MACE-MPA-0 (machine-learned potential) run on tetragonal Al2Ir [#141] finished: single-crystal elastic constant C11 = 279.0 GPa, single-crystal elastic constant C12 = 88.19 GPa, single-crystal elastic constant C13 = 67.87 GPa, single-crystal elastic constant C33 = 218.4 GPa, single-crystal elastic constant C44 = -48.38 GPa
DFT-PBE run on Cs-I (remark: from a calculation that gave no moduli) finished: single-crystal elastic constant C11 = 2.1 GPa, single-crystal elastic constant C12 = 1.9 GPa, single-crystal elastic constant C13 = 1.9 GPa, single-crystal elastic constant C33 = 2.1 GPa, single-crystal elastic constant C44 = 1.4 GPa, single-crystal elastic constant C66 = 1.4 GPa [experimental value: C11 2.47 GPa (bcc, single crystal, 78 K), C12 2.06 GPa (cubic, single crystal, 78 K), C44 1.48 GPa (bcc, single crystal, 78 K)]
DFT-PBEsol run on tetragonal ScTaN2O [#99], at 10 GPa finished: single-crystal elastic constant C11 = 310.7 GPa, single-crystal elastic constant C12 = 108.9 GPa, single-crystal elastic constant C13 = 136.2 GPa, single-crystal elastic constant C33 = 177.3 GPa, single-crystal elastic constant C44 = -34.44 GPa
MACE-MPA-0+D3(BJ) (machine-learned potential) run on tetragonal GaO [#92] finished: single-crystal elastic constant C11 = 90.57 GPa, single-crystal elastic constant C12 = 123.9 GPa, single-crystal elastic constant C13 = 88.09 GPa, single-crystal elastic constant C33 = 193.2 GPa, single-crystal elastic constant C44 = 39.44 GPa